orthorhombic WGaB (Cmcm, no. 63) | r²SCAN | volume: 11.6 Å³ per atom
KZnVO4 (I-4) | r²SCAN | volume: 17.8 Å³ per atom
trigonal CsRb2I3 (P-3m1, no. 164) | PBE | volume: 47.2 Å³ per atom
trigonal Mg2GaBi2 (P-3m1, no. 164) | PBEsol | volume: 27.6 Å³ per atom
ThRh3B (Pm-3m) | r²SCAN | volume: 15.4 Å³ per atom
monoclinic Ag2MnZrS4 (Pm, no. 6) | r2SCAN+rVV10 | volume: 20.4 Å³ per atom
CaCuZnP2 (P3m1) | r²SCAN | volume: 18.1 Å³ per atom
LaMgZn2 (P4/mmm) | r²SCAN | volume: 21.6 Å³ per atom